| Compound | Symmetry | System | Functional | Remark | Lowest zone-center optical phonon frequency (negative if imaginary) [cm-1] |
|---|---|---|---|---|---|
| Ta2VC3 | P4/nmm | - | PET-OMat-S (machine-learned potential) | - | 78.11 |
| ZnTi2Mo | P4/mmm | - | PET-OMat-S (machine-learned potential) | - | 136.0 |
| Ba2AgCuS4 | P4/mmm | - | r2SCAN | - | 57.21 |
| LaTi2Ni | P4/mmm | on the lattice of LaSc2Ni | PBEsol | - | 21.87 |
| Cd2Al2Se3Te2 | P-3m1 | on the lattice of Mg2Al2Se3Te2 | r²SCAN+D3(BJ) | - | 31.14 |
| AcCuTeO6 | P312 | +1.2% shear strain between [11-20] and [0001] | r2SCAN | - | 95.70 |
| La2NiP2 | I4/mmm | - | LDA | - | 59.08 |
| RbNa2As | R-3m | - | SevenNet-0 (machine-learned potential) | doubtful: it relaxed to a cell whose proportions differ from the given one's by over 8% | 50.42 |